DFT results

## Al12Mn5Eu2 in R-3m
r²SCAN results
energy above the hull (EAH): 19 meV per atom
energy of cohesion: 3.66 eV per atom
DOS at the Fermi level: 0.46 per eV per atom
unenhanced Sommerfeld coefficient γ: 20.5 mJ/(mol K²)
density: 4.67 g cm⁻³